Compound	Symmetry	Case	Functional	Result	experiment
In2ZnGeN4	Pm	-	r²SCAN	formation energy per atom -0.1 eV atom⁻¹	-
C₁₆H₁₆Cl₂GaNO₃	P1̄, No. 2	-	r2SCAN+rVV10	atomic volume 10 Å^3/atom	-
chalcopyrite ZnSiP2	I-42d	-1.6% biaxial strain in the (001) plane	HSE06	computed bandgap 2.1 eV	unstrained ZnSiP2 (chalcopyrite, I-42d): band gap = 2.1 eV
Hf₂Zn₃Al	P6₃/mmc, No. 194	-	r²SCAN	Hf 5d partial density of states at the Fermi level per eV per Hf atom 1.03; Zn 3d partial density of states at the Fermi level per eV per Zn atom 0.019; Al 3p partial density of states at the Fermi level per eV per Al atom 0.26	-